Computed values

| compound | symmetry | case | observed | theory | remark | result |
|---|---|---|---|---|---|---|
| intermetallic EuCu$_{4}$Al$_{8}$ | I4/mmm, #139 | - | - | r2SCAN meta-GGA | - | density of states at the Fermi energy 0.22 per eV per atom |
| BiHSe$_{2}$O$_{6}$ | Cmc2$_{1}$, #36 | - | - | r2SCAN meta-GGA | signs depend on the cell's orientation | second-order non-linear optical coefficient d33 2.07 pm/V; second-order non-linear optical coefficient d32 0.79 pm/V; second-order non-linear optical coefficient d31 0.55 pm/V |
| Tl$_{2}$FeF$_{5}$ (thallium iron fluoride) | P4/mmm, #123 | - | - | r2SCAN meta-GGA | - | ΔE$_{f}$ -2.29 eV atom⁻¹ |
| intermetallic HfZnAl$_{4}$ | Cmmm, #65 | - | - | r2SCAN meta-GGA | - | imaginary part of the dielectric constant due to interband transitions at 3 eV 22; imaginary part of the dielectric constant due to interband transitions at 5 eV 7.9 |
| CoPt$_{2}$Te$_{6}$ (cobalt platinum telluride) | P-31m, #162 | - | - | r2SCAN+rVV10 | - | 5p-projected electron count per Te site in the occupied bands 4.1; occupied Te 5p band centre relative to E$_{F}$ -3.63 eV |
| intermetallic ScNi$_{4}$Al | Cmmm, #65 | - | - | vdW-DF3-opt1 | - | mean density of states in a window of roughly ±0.4 eV centred on E$_{F}$ 0.667 states/eV per atom |
| intermetallic V$_{4}$WCr$_{5}$ | P4/mmm, #123 | - | - | r2SCAN meta-GGA | - | net spin moment 0.00 Bohr magnetons per atom |
| CuFeS2 | I-42d | - | ordered moment = 3.9 μB (chalcopyrite, for Fe) | r2SCAN+D4 | - | spin magnetic moment of Fe 3.34 Bohr magnetons |
| Tl2SiS3 | P-1 | - | - | HSE06 hybrid DFT | - | electronic dielectric constant 6.07; index of refraction 2.46; Δn 0.196; R (below E$_{g}$) 0.179; electronic polarizability α$_{e}$ 23.2 Å³ per formula unit |
| intermetallic CrCu$_{7}$ | Fm-3m, #225 | - | - | HISS | - | cell volume per atom 12.6 Å3/atom |
| Al$_{2}$CuSe$_{3}$I | Cm, #8 | - | - | r2SCAN+rVV10 | - | b-axis hole mass m$_{h}$,b 0.49 m₀; effective mass of holes at 11° to the c-axis 2.3 m₀; hole effective mass m$_{h}$* at 11° from the (100) normal 9.7 m₀ |
| monoclinic Ga$_{2}$O$_{3}$ | - | carbon–vacancy complex (C$_{\mathrm{O}}$–Va$_{\mathrm{O}}$) | - | HSE06 hybrid DFT | the host may rearrange around C_O–v_O(+4) | metastable E(5+/4+) - E$_{VBM}$ 1.45 eV; metastable E$_{CBM}$ - E(5+/4+) 2.73 eV; metastable E(4+/3+) - E$_{VBM}$ 2.23 eV; metastable E$_{CBM}$ - E(4+/3+) 1.95 eV |
| GaNi2Al | Fm-3m | - | - | r2SCAN meta-GGA | - | bulk elastic modulus 176 GPa |
| CaMg$_{2}$As$_{2}$ (calcium magnesium arsenide) | P-3m1, #164 | at T = 300 K | - | r2SCAN meta-GGA | - | lattice thermal conductivity κ$_{L}$ in the a direction 7.3 W m⁻¹ K⁻¹; κ$_{lat}$ (b axis) 7.3 W m⁻¹ K⁻¹; lattice thermal conductivity κ$_{l}$ in the c direction 6.0 W m⁻¹ K⁻¹ |
| ScGa$_{2}$MoO$_{6}$ (scandium gallium molybdenum oxide) | C2/c, #15 | at T = 600 K | - | r2SCAN+U | - | lattice thermal conductivity κ$_{L}$ in the a direction 7.4 W m⁻¹ K⁻¹; κ$_{lat}$ (b axis) 8.9 W m⁻¹ K⁻¹; lattice thermal conductivity κ$_{l}$ in the c direction 12 W m⁻¹ K⁻¹ |
| CaMg$_{2}$Hf$_{9}$O$_{3}$ (calcium magnesium hafnium oxide) | P-3m1, #164 | - | - | r2SCAN meta-GGA | - | ΔE$_{f}$ -0.88 eV atom⁻¹ |
| Ba$_{4}$InGe$_{3}$ (barium indium germanide) | Pmm2, #25 | - | - | r2SCAN meta-GGA | - | average Ba Bader charge 1.15 e; average In Bader charge -0.86 e; average Ge Bader charge -1.25 e |
| BaSb (barium antimonide) | P-62m, #189 | - | - | r2SCAN+rVV10 | - | mean force-constant self-term for Ba 59 N/m; mean force-constant self-term for Sb 71 N/m |
| Ti3RhIr2 | P4/mmm | - | - | r2SCAN meta-GGA | - | mean interband ε″ (800–2500 nm) 21 |
| Rb2NaVF6 | R-3m | - | - | r2SCAN+U | - | rms displacement of Rb along c at 298 K 0.120 Å; u$_{rms}$,⊥c(Rb, 298 K) 0.119 Å; rms displacement of Na along c at 298 K 0.102 Å; u$_{rms}$,⊥c(Na, 298 K) 0.102 Å; rms displacement of V along c at 298 K 0.083 Å; u$_{rms}$,⊥c(V, 298 K) 0.083 Å |
| ErBiGeO5 | Pbca | - | - | r2SCAN shifted to the HSE06 gap | 4f levels left out | lowest photon energy with direct absorption coefficient α$_{dir}$ ≥ 1 μm⁻¹ 5.01 eV; computed excess of the optical onset over the energy gap 0.20 eV; lowest photon energy with direct absorption coefficient α$_{dir}$ ≥ 10 μm⁻¹ 5.18 eV; direct optical absorption coefficient α at λ = 589 nm 0.00 per μm; ideal solar conversion efficiency of a 0.5 micron thick PV cell without phonon-assisted absorption 0.0 % |
| KRbGe$_{2}$Br$_{6}$ | C2/c, #15 | - | - | r2SCAN+rVV10 | - | 4p-projected electron count per Ge site in the occupied bands 1.8; 4p-projected electron count per Br site in the occupied bands 5.4; occupied Br 4p band centre relative to the VBM -2.03 eV |
| Mg2MnTi3S8 | R-3m | - | - | r2SCAN meta-GGA | - | stiffness coefficient c$_{11}$ 125 GPa; stiffness coefficient c$_{12}$ 55.3 GPa; stiffness coefficient c$_{13}$ 55.2 GPa; stiffness coefficient c$_{33}$ 137 GPa; stiffness coefficient c$_{44}$ 20.2 GPa; stiffness coefficient c$_{14}$ 9.6 GPa |
| Ti3Nb | Fm-3m | - | - | r2SCAN meta-GGA | - | modulus of rigidity 28 GPa; Young's modulus E 77 GPa |